Calculated properties

compound; symmetry; theory; result
Cu1 Ge1 Zn2; Pmm2, no. 25; optB88-vdW; "unit cell volume 62.30 Å³; number of atoms in the cell 4"
Mg4Co8Al3Si; Pm-3m; SevenNet-l3i5 (machine-learned potential); unit cell volume (16 atoms) 194.2 Å³
Br1 C1 N4 Rb3; P1, no. 1; r2SCAN; "unit cell volume 216.4 Å³; number of atoms in the cell 9"
CsCl-type LaAg; Pm-3m, no. 221; PBE+D3; unit cell volume (2 atoms) 53.44 Å³
Sm2SbO2; I4/mmm; MACE-MPA-0 (machine-learned potential); unit cell volume (10 atoms) 211.2 Å³
SrCuAl2Si; I4mm; r2SCAN; "unit cell volume 190.3 Å³; number of formula units Z 2"
fluorite-type SiO2; Fm-3m, no. 225; PBE+D3(BJ); "unit cell volume 94.73 Å³; number of atoms in the cell 12"
Ta2W2Cu; I4/mmm; LDA; unit cell volume (10 atoms) 154.0 Å³
Mg5 Sb4 Sr1; P-3m1, no. 164; rMS-RPBEl; "unit cell volume (Z = 1) 290.7 Å³; volume per atom 29.07 Å³"
NaCl-type KBr; -; optB88-vdW; unit cell volume (8 atoms) 280.8 Å³
Ir3 Si2; P-3m1, no. 164; r2SCAN; "unit cell volume (Z = 1) 70.65 Å³; volume per atom 14.13 Å³"
Br1 Fe1 O5 Te2; P2_1/c, no. 14; r²SCAN+U+rVV10; "unit cell volume (Z = 8) 1193 Å³; volume per atom 16.57 Å³"
Hf1 O3 Sn1; R3m, no. 160; r2SCAN; unit cell volume (hexagonal axes, Z = 3) 215.2 Å³
Si3 Sn1; P-4m2, no. 115; rSCAN; "unit cell volume 93.48 Å³; number of formula units Z 1"
PbMg(BO3)2; R-3; r2SCAN; "unit cell volume (hexagonal axes) 304.2 Å³; number of atoms in the cell 30"
B2 Ca1 Pt6; P6/mmm, no. 191; optB86b-vdW; unit cell volume (Z = 1) 147.7 Å³
cubic perovskite BaNbO3; -; r2SCAN; "unit cell volume (5 atoms) 68.95 Å³; volume per atom 13.79 Å³"
Mo1 N2 W1; P-6m2, no. 187; PET-OMAD-S (machine-learned potential); "unit cell volume 45.92 Å³; number of formula units Z 1"
Ag2CuPSe4; Pmn21; r2SCAN; unit cell volume (Z = 2) 366.4 Å³
Ag8 Eu1 Ga8 Hg15 S32; P-4, no. 81; r2SCAN; "unit cell volume 1533 Å³; number of formula units Z 1; volume per atom 23.95 Å³"
Ag1 As2 La1 Zn1; P3m1, no. 156; LDA; "unit cell volume 107.1 Å³; number of formula units Z 1"
As4 Co2 Pd2 Ti3; Pm, no. 6; r2SCAN; unit cell volume (Z = 1) 170.5 Å³
Hf1 N4 Nb2 Ta1; Pmm2, no. 25; PET-OMat-S (machine-learned potential); "unit cell volume (Z = 1) 88.34 Å³; volume per atom 11.04 Å³"
fluorite-type SrCl2; Fm-3m, no. 225; optB88-vdW; "unit cell volume (12 atoms) 343.3 Å³; volume per atom 28.61 Å³"